Computed values

With GGA-PBEsol, we obtain for Na2CsNbO4 (space group I-42m) (on the lattice of Na2TlNbO4) (remark: without LO-TO splitting) a highest-frequency Γ mode without LO–TO splitting of 813 1/cm.

Calculations on orthorhombic molybdenum rhenium tin sulfide (Mo2ReSnS8) (space group Pmm2, No. 25) (0% unlike-species pairs, Pmm2 ordering) with rVV10 yield a D(E) averaged from about 0.4 eV below to about 0.4 eV above EF of 0.140 states/eV per atom and a relative energy taking the Pmm2 atomic ordering with 57% unlike-species pairs as zero of -69.80 meV/atom.

With SCAN, we obtain for L12 Fe3Ga ([110] axis strained by +2%, remaining dimensions unchanged) a D(E) averaged from about 0.2 eV below to about 0.2 eV above EF of 0.454 states/eV per atom, a mean Fermi speed of 3.467 10⁵ m/s, a near-EF spin polarization of -43.98 % and a maximum local spin moment of 2.539 μ_B. Measurements on unstrained Fe3Ga (Fm-3m) find an ordered moment of 1.5 μB (for Fe, 298 K, site A).

With r²SCAN, we obtain for orthorhombic Sr-Ca-Ag compound Sr5CaAg2 (space group Immm, No. 71) an elastic shear modulus of 8.6 GPa, a Young's modulus of 22.1 GPa, a Poisson ratio (ν) of 0.29, a density of 3.33 g/cc, a bulk modulus B of 17.4 GPa and an AU of 0.86.

With r²SCAN, we obtain for tetragonal titanium tin oxide (TiSn2O6) (space group P42/mnm, No. 136) a calculated VBM–CBM gap of 2.21 eV.

With r2SCAN+U and HSE06, we obtain for MnHf(AsO4)2 (space group I-4m2) a maximum thickness-shear electromechanical coupling coefficient k² of 2.0 %, a thin-film piezo coefficient e31f (max.) of 0.48 C/m² and a largest piezoelectric energy harvesting (PEH) figure of merit of 2.3 GPa.

Calculations on a cubic Ni3Ge (110) contact on tetragonal Ba2ZrO4 (001) with r2SCAN+rVV10 with HSE06 band edges (remark: this method failed a lab check: a barrier's change between two metals on one substrate) yield an electron barrier height of 1.43 eV and a hole barrier height of 3.18 eV.

Calculations on a (001) thin film of calcium tin telluride (CaSn2Te3) (around 13 Å thick, {110} surface in the parent cubic setting, substitutional S on the outermost Te sites) with HLE16 yield a calculated minimum direct energy gap of 1.216 eV.

With vdW-DF2, we obtain for rhombohedral CdZn3SiO6 (space group R3m, No. 160) a calculated minimum direct energy gap of 0.249 eV.

Calculations on tetragonal Cd2SF2 (space group P42/nmc, No. 137) with DD-r2SCANH with spin-orbit coupling yield an energy by which the lowest direct gap exceeds the band gap with the DD-r2SCANH functional of 0.15 eV.

Calculations on dysprosium incorporated on the zirconium sublattice in triclinic hafnium zirconium oxide (Hf3ZrO8) (space group P-1, No. 2) (at the defect's most favorable μ limit) with r2SCAN with HSE06 band edges yield a formation energy E_f of the defect with charge +1 for a Fermi level at the top of the valence band of 1.31 eV, a formation energy E_f of the defect with charge 0 for a Fermi level at the top of the valence band of 1.90 eV and a formation energy E_f of the defect with charge -1 for a Fermi level at the top of the valence band of 2.66 eV.

With r²SCAN, we obtain for MgAgAl (space group Amm2) a reflectance at 450 nm of 75 %, a reflectance at 550 nm of 74 %, a reflectance at 633 nm of 76 % and a reflectance at 650 nm of 76 %.

Calculations on monoclinic calcium iridium phosphide (Ca2Ir2P) (space group C2/c, No. 15) with r²SCAN yield a real part of the relative permittivity at 633 nm of 3.3 and a dielectric loss factor ε″ at 633 nm wavelength of 13.

Calculations on an isolated sheet of monoclinic ZrPt4S5Se5 (space group Cm, No. 8) (2 monolayers) with r2SCAN+D3(BJ)-ATM yield an energy of cleavage of 0.29 J m-2.

Calculations on monoclinic Gd4NCl5 (space group C2/m, No. 12) with r²SCAN yield a valence-band separation Ev1 − Ev2 within the VBM spin channel of 0.06 eV.

Calculations on tetragonal Ti-Au-Tl compound Ti4AuTl3 (space group P4/mmm, No. 123) with SCAN+rVV10 (remark: doubtful: it includes the strain energy of another functional's geometry) yield a heat of formation of -0.19 eV/atom.

With HSE, we obtain for tetragonal CoNiAu2Cu2In2 (space group P-4m2, No. 115) (1/1 superlattice) (remark: not the ground state) a calculated VBM–CBM gap of 0.00 eV.

Calculations on tetragonal chromium nickel antimonide (CrNi6Sb) (space group P4/mmm, No. 123) with r²SCAN yield a shortest Cr–Ni distance of 2.49 Å, a nearest-neighbour Ni–Ni distance of 2.49 Å and a shortest Ni–Sb distance of 2.56 Å.

Calculations on the (100) surface of tetragonal Ti-In compound Ti2In5 (space group P4/mbm, No. 127) (terminated by half a plane of In over In and Ti) with r²SCAN yield a vertical relaxation of surface indium (negative towards the centre of the slab) of 0.12 Å.

Calculations on chromium incorporated on the tungsten sublattice in hexagonal WMoSe2S2 (space group P-6m2, No. 187) with r2SCAN+rVV10 with HSE06 band edges yield a (0/-) CTL above the VBM of 0.84 eV and a (0/-) CTL below the CBM of 0.41 eV.

With r²SCAN, we obtain for tetragonal Ca-Au-Al compound CaAu5Al (space group I-4m2, No. 119) a Ca 3d projected DOS at the Fermi level (states/eV per Ca atom) of 0.40, an Au 5d projected DOS at the Fermi level (states/eV per Au atom) of 0.077 and an Al 3p projected DOS at the Fermi level (states/eV per Al atom) of 0.46.

Calculations on orthorhombic Cu2CdSiS4 (space group Pmn21, No. 31) with r²SCAN yield a heat of formation of -0.64 eV/atom.

With r²SCAN, we obtain for Hf3TiZn12 (space group P4/mmm) a Hf 5d projected DOS at the Fermi level (states/eV per Hf atom) of 1.52, a Ti 3d projected DOS at the Fermi level (states/eV per Ti atom) of 1.66 and a Zn 3d projected DOS at the Fermi level (states/eV per Zn atom) of 0.016.

With r²SCAN, we obtain for γ′-Ni3Ga a volume of 11.1 Å^3/atom.